DFT results

## SiSeS in Ima2
r2SCAN+rVV10 and r2SCAN results
centre wavenumber of the strongest Raman band: 321 1/cm
area % of the strongest Raman peak: 47
scattering efficiency of the most intense Raman band: 1000 ×10⁻⁹ per cm per sr
total Raman scattering efficiency: 2100 ×10⁻⁹ per cm per sr
mean ε∞: 4.32

## wurtzite BeS in P63mc
r2SCAN results
centre wavenumber of the strongest Raman band: 556 1/cm
area % of the strongest Raman peak: 40
scattering efficiency of the most intense Raman band: 46 ×10⁻⁹ per cm per sr
total Raman scattering efficiency: 110 ×10⁻⁹ per cm per sr
mean ε∞: 4.94

## CaB2C2 in I4/mcm
r2SCAN results
centre wavenumber of the strongest Raman band: 898 1/cm
area % of the strongest Raman peak: 78
scattering efficiency of the most intense Raman band: 20000 ×10⁻⁹ per cm per sr
total Raman scattering efficiency: 26000 ×10⁻⁹ per cm per sr
mean ε∞: 12.24

## ordered ZnGeAs1.5P0.5 in C2
r2SCAN results
centre wavenumber of the strongest Raman band: 211 1/cm
area % of the strongest Raman peak: 26
scattering efficiency of the most intense Raman band: 5600 ×10⁻⁹ per cm per sr
total Raman scattering efficiency: 22000 ×10⁻⁹ per cm per sr
mean ε∞: 12.58

## SnHPO4 in P21/c
r2SCAN+rVV10 and r2SCAN results
centre wavenumber of the strongest Raman band: 2765 1/cm
area % of the strongest Raman peak: 15
scattering efficiency of the most intense Raman band: 91 ×10⁻⁹ per cm per sr
total Raman scattering efficiency: 600 ×10⁻⁹ per cm per sr
mean ε∞: 3.38

## calcium zinc oxide Ca2ZnO3 in Cmc21
r2SCAN results
centre wavenumber of the strongest Raman band: 375 1/cm
area % of the strongest Raman peak: 37
scattering efficiency of the most intense Raman band: 44 ×10⁻⁹ per cm per sr
total Raman scattering efficiency: 120 ×10⁻⁹ per cm per sr
mean ε∞: 3.41

## Ca2NbO3N in Cmc21
r2SCAN results
centre wavenumber of the strongest Raman band: 381 1/cm
area % of the strongest Raman peak: 23
scattering efficiency of the most intense Raman band: 440 ×10⁻⁹ per cm per sr
total Raman scattering efficiency: 1900 ×10⁻⁹ per cm per sr
mean ε∞: 4.46

## Ba3Sc2Ge4O14 in C2
r2SCAN results
centre wavenumber of the strongest Raman band: 537 1/cm
area % of the strongest Raman peak: 13
scattering efficiency of the most intense Raman band: 47 ×10⁻⁹ per cm per sr
total Raman scattering efficiency: 360 ×10⁻⁹ per cm per sr
mean ε∞: 3.39

## silver cadmium aluminum telluride AgCdAlTe3 in Cm
r2SCAN+rVV10 and r2SCAN results
centre wavenumber of the strongest Raman band: 122 1/cm
area % of the strongest Raman peak: 28
scattering efficiency of the most intense Raman band: 1300 ×10⁻⁹ per cm per sr
total Raman scattering efficiency: 4500 ×10⁻⁹ per cm per sr
mean ε∞: 7.70

## ordered CuIn0.5Al0.5S2 in I-42m
r2SCAN results
centre wavenumber of the strongest Raman band: 313 1/cm
area % of the strongest Raman peak: 60
scattering efficiency of the most intense Raman band: 6400 ×10⁻⁹ per cm per sr
total Raman scattering efficiency: 11000 ×10⁻⁹ per cm per sr
mean ε∞: 6.86

## Bi(HSeO3)(SeO3) in Cmc21
r2SCAN+rVV10 and r2SCAN results
centre wavenumber of the strongest Raman band: 580 1/cm
area % of the strongest Raman peak: 18
scattering efficiency of the most intense Raman band: 230 ×10⁻⁹ per cm per sr
total Raman scattering efficiency: 1300 ×10⁻⁹ per cm per sr
mean ε∞: 3.33

## Ni2NbAl in Fm-3m
r2SCAN results
centre wavenumber of the strongest Raman band: 117 1/cm

## BiSbS3 in Pnma
r2SCAN+rVV10 and r2SCAN results
centre wavenumber of the strongest Raman band: 256 1/cm
area % of the strongest Raman peak: 25
scattering efficiency of the most intense Raman band: 12000 ×10⁻⁹ per cm per sr
total Raman scattering efficiency: 49000 ×10⁻⁹ per cm per sr
mean ε∞: 10.44

## ordered In0.25Ga0.75N in Cm
r2SCAN results
centre wavenumber of the strongest Raman band: 683 1/cm
area % of the strongest Raman peak: 18
scattering efficiency of the most intense Raman band: 100 ×10⁻⁹ per cm per sr
total Raman scattering efficiency: 550 ×10⁻⁹ per cm per sr
mean ε∞: 6.02

## Ca4LuO(BO3)3 in Cm
r2SCAN results
centre wavenumber of the strongest Raman band: 942 1/cm
area % of the strongest Raman peak: 16
scattering efficiency of the most intense Raman band: 11 ×10⁻⁹ per cm per sr
total Raman scattering efficiency: 74 ×10⁻⁹ per cm per sr
mean ε∞: 3.04

## CdZnGe2P4 in I-4
r2SCAN results
centre wavenumber of the strongest Raman band: 308 1/cm
area % of the strongest Raman peak: 29
scattering efficiency of the most intense Raman band: 2300 ×10⁻⁹ per cm per sr
total Raman scattering efficiency: 8000 ×10⁻⁹ per cm per sr
mean ε∞: 10.80